Computed values

At the DFT (r2SCAN) level, hexagonal YPdBi (space group P63mc, No. 186) shows a N_4d(EF) of Y in states/(eV·Y atom) of 0.14, a N_4d(EF) of Pd in states/(eV·Pd atom) of 0.029, a N_6s(EF) of Bi in states/(eV·Bi atom) of 0.005 and a N_6p(EF) of Bi in states/(eV·Bi atom) of 0.040. At the DFT (r2SCAN) level, Hf4Pd15In (space group P4/mmm) shows a formation enthalpy of -0.8 eV per atom. At the r2SCAN+rVV10 level, Zn3In2F8 (space group C2/m) (remark: without LO-TO splitting) shows a highest optical phonon frequency at Γ of 428 cm⁻¹. According to DFT (r2SCAN), monoclinic NaCaGeO3(OH) (space group P21, No. 4) has a number of electrons in occupied 4s states per Ge atom of 0.5, a DOS-weighted average of E − E_VBM over occupied Ge 4s states of -6.21 eV, a number of electrons in occupied 4p states per Ge atom of 1.0, a DOS-weighted average of E − E_VBM over occupied Ge 4p states of -3.10 eV, a number of electrons in occupied 2p states per O atom of 5.2 and a DOS-weighted average of E − E_VBM over occupied O 2p states of -1.61 eV. According to r2SCAN+rVV10 shifted to the HSE06 gap, monoclinic CsCuHgS2 (space group P2/c, No. 13) has a n(589 nm) at 50° from the a axis of 2.34, a refractive index at 589 nm for light polarized along b of 2.51 and a refractive index at 24° from [001] at a wavelength of 589 nm of 2.57. According to hybrid DFT (HSE06), Co at an interstitial site (Co_{i}) in a-Al50N50 (avg. over sites) (remark: this method failed its lab check in oxides; a learned potential made the glass) has an effective on-site correlation energy U at charge +2 of 1.77 eV and an effective on-site correlation energy U at charge +1 of 1.64 eV. According to r2SCAN + spin-orbit coupling, p-type conduction in orthorhombic BaTa2O6 (space group Pbam, No. 55) has a Seebeck coefficient at 900 K and a carrier concentration of 1e+18 cm⁻³ of 803 μV/K, a Seebeck coefficient at 900 K and a carrier concentration of 1e+19 cm⁻³ of 605 μV/K, a Seebeck coefficient at 900 K and a carrier concentration of 1e+20 cm⁻³ of 407 μV/K and a Seebeck coefficient at 900 K and a carrier concentration of 1e+21 cm⁻³ of 214 μV/K. At the DFT (r2SCAN) level, orthorhombic Ca3Cu4 (space group Cmcm, No. 63) shows a DOS at the Fermi level of 0.54 per eV per atom. At the DFT (r2SCAN) level, monoclinic AgBi(CO3)2 (space group C2/c, No. 15) (remark: elastically unstable) shows a stiffness matrix element C46 of 8.2 GPa. According to r2SCAN+rVV10, Y7MnCl12 (space group R-3) has a theoretical Eg (direct) of 0.43 eV. According to r2SCAN+rVV10, rhombohedral Y8Ge3AsTe4 (space group R-3m, No. 166) has an absolute value of eQV_zz/h at the arsenic nucleus of 8.51 MHz and a highest-frequency As NQR line of 4.26 MHz. At the r2SCAN+rVV10 level, triclinic C6H6CdN4 (space group P-1, No. 2) shows a bulk modulus of 12 GPa. At the r2SCAN+rVV10 level, CsPuGeSe3 (space group P21/m) shows a mean atomic volume of 34 A^3/atom. At the r2SCAN+rVV10 level, InBr2 (space group Pnna) shows a bulk/shear modulus ratio of 2.74, a longitudinal sound velocity of 2.29 km/s, a vt of 1.14 km/s, an average sound velocity of 1.28 km/s, a Debye temperature of 117 K and a κL,min of 0.24 W m⁻¹ K⁻¹. According to PBE+D3, brucite Mg(OH)2 has a theoretical Eg (direct) of 4.51 eV. At the r2SCAN+rVV10 with HSE06 band edges level, MoTeS on MoSe2 (remark: this method failed a lab check: barrier for holes) shows a valence band offset ΔEv (positive if lower in the top layer) of 0.568 eV. According to DFT (r2SCAN), orthorhombic Ag2Bi2SeS3 (space group Imm2, No. 44) has an average Bader volume per Ag atom of 20.1 Å³, an average Bader volume per Bi atom of 21.8 Å³, an average Bader volume per Se atom of 27.0 Å³ and an average Bader volume per S atom of 25.1 Å³. According to DFT (r2SCAN), tetragonal La2Cu3AgSn4 (space group P-4m2, No. 115) has a theoretical band gap Eg of 0.0 eV. According to r2SCAN+rVV10, monoclinic Na2HfTe3 (space group C2/m, No. 12) has an average Bader volume per Na atom of 9.9 Å³, an average Bader volume per Hf atom of 15.2 Å³ and an average Bader volume per Te atom of 46.7 Å³. According to DFT (r2SCAN), orthorhombic La2PN4 (space group Pnma, No. 62) has a N_5d(EF) of La in states/(eV·La atom) of 0.12, a N_4f(EF) of La in states/(eV·La atom) of 0.071, a N_3p(EF) of P in states/(eV·P atom) of 0.007 and a N_2p(EF) of N in states/(eV·N atom) of 0.62. According to DFT (r2SCAN), trigonal Li2Ac3OsO9 (space group P-3m1, No. 164) has a magnetisation μ0M of 0.062 T and a degree of spin polarisation at the Fermi energy of 100 %. At the HSE06 + spin-orbit coupling level, aluminum phosphide/AlxGa1−xP (x = 0.8125), pseudomorphic on GaP(001) shows a conduction band offset ΔEc (positive if lower in the first layer) of 0.110 eV, a valence band offset ΔEv (positive if lower in the second layer) of -0.106 eV, a theoretical Eg(first layer) of 2.20 eV and a theoretical Eg(second layer) of 2.21 eV. At the DFT (r2SCAN) level, orthorhombic ZnAuF3 (space group Pmn21, No. 31) shows a formation enthalpy of -1.8 eV per atom. At the r2SCAN+U level, LiWMoO3(PO4)2 (space group Cm) shows a mh* (∥ b) of 1.2 m_0 and a mh* (5° from a*) of 16 m_0. At the DFT (r2SCAN) level, CrFe2Rh (space group I-4m2) shows a shear modulus G of 67.6 GPa, a modulus of elasticity in tension of 178 GPa, a Poisson's ratio of 0.32, a theoretical density of 8.53 g/cm3, a bulk modulus of 162 GPa and a universal anisotropy of 1.5. According to r2SCAN + spin-orbit coupling, monoclinic SrSn3Se4 (space group Pm, No. 6) (remark: The undoped crystal's own electrons and holes change the coefficient by 10 μV/K or more up to 10¹⁸ per cm³ at 900 K, and the second set's often at heavier doping and lower temperature too. Those values hang on the gap, and on giving electrons and holes the same relaxation time. r2SCAN usually makes a gap too narrow. HSE06 gives these bands a gap of 0.83 eV) has an intrinsic Seebeck coefficient at 600 K with DOS scattering of 159 μV/K and an intrinsic Seebeck coefficient at 900 K with DOS scattering of 149 μV/K. According to r2SCAN+U, orthorhombic Rb2CuZnF6 (space group Pmmm, No. 47) has an EFG Vzz (Rb) of -0.58 ×10²¹ V/m², a η of the EFG at Rb of 0.63, an absolute value of eQV_zz/h at the rubidium nucleus of 1.86 MHz, a highest-frequency Rb NQR line of 0.992 MHz, an EFG Vzz (Cu) of 34.0 ×10²¹ V/m² and a η of the EFG at Cu of 0.23. According to r2SCAN+rVV10, tetragonal BaPd2GeSe4 (space group I-42m, No. 121) has a number of electrons in occupied 4p states per Ge atom of 2.2, a number of electrons in occupied 4p states per Se atom of 4.6 and a band center ε_4p − EF of occupied Se states of -3.67 eV. At the r2SCAN with HSE06 band edges level, a Ge-on-Te antisite defect (Ge_{Te}) in trigonal SrGeTeO6 (space group P312, No. 149) (growth conditions giving the lowest defect formation energy) (remark: further charges may be stable) shows a formation energy E_f of the defect with charge -1 for a Fermi level at the top of the valence band of 5.24 eV and a formation energy E_f of the defect with charge -2 for a Fermi level at the top of the valence band of 8.17 eV. At the DFT (r2SCAN) level, monoclinic TlCr4VS8 (space group Cm, No. 8) shows a stiffness matrix element C44 of 40.3 GPa, a stiffness matrix element C55 of 33.8 GPa, a stiffness matrix element C66 of 40.6 GPa, a stiffness matrix element C15 of 4.9 GPa, a stiffness matrix element C25 of 7.2 GPa and a stiffness matrix element C35 of 15.6 GPa. At the r2SCAN+rVV10 level, monoclinic Rb2ZnBiH (space group P21/m, No. 11) shows an E(VB) − E(VB−1) of 0.01 eV. According to r2SCAN with HSE06 band edges, Ho on the Ca site (Ho_{Ca}) in orthorhombic CaAgSb (space group Pnma, No. 62) (growth conditions giving the lowest defect formation energy) (remark: further charges may be stable) has a formation energy E_f of the defect with charge +1 for a Fermi level at the top of the valence band of 0.65 eV and a formation energy E_f of the defect with charge 0 for a Fermi level at the top of the valence band of 1.05 eV.